DFT results

r²SCAN+rVV10 predicts that BiTaF8 (space group P21/m) has an average Bi vibrational frequency ω_av of 105 1/cm, an average Ta vibrational frequency ω_av of 179 1/cm and an average F vibrational frequency ω_av of 299 1/cm.